Task: estimate the r²SCAN result for antiperovskite InLu3N (Pm-3m).
Answer: colour parameter L* 76, CIE a* 0.00, CIE b* 1 and chroma in the CIE L*a*b* colour space 1